{"compound": "Sr2PdGe", "space_group": "R3m", "method": "r2SCAN+rVV10", "layer strain when freed [%]": 1.9, "layer spacing in the crystal [Å]": 8.07, "shortest contact between layers [Å]": 4.83}
{"compound": "tantalum molybdenum telluride (TaMoTe4)", "space_group": "Pm", "method": "r2SCAN+rVV10", "layer strain when freed [%]": -0.8, "layer spacing in the crystal [Å]": 6.87, "shortest contact between layers [Å]": 3.88}
{"compound": "palladium indium selenide (Pd5InSe2)", "space_group": "I4/mmm", "method": "r2SCAN+rVV10", "layer strain when freed [%]": -0.5, "layer spacing in the crystal [Å]": 9.14, "shortest contact between layers [Å]": 3.56}